Simulation summary

formula & symmetry & method & result \\
\hline
triclinic YPSe3S & P-1 & r2SCAN+rVV10 & overall nucleus-to-nucleus thickness of the 2D sheet 5.53 angstrom; interlayer d-spacing of the bulk 7.13 angstrom; d_min (interlayer, atom to atom) 3.65 angstrom \\
NiP2S6 & C2 & r2SCAN+rVV10 & overall nucleus-to-nucleus thickness of the 2D sheet 3.06 angstrom; single-layer strain on separation from the parent crystal 0.0 %; interlayer d-spacing of the bulk 6.33 angstrom; d_min (interlayer, atom to atom) 3.70 angstrom \\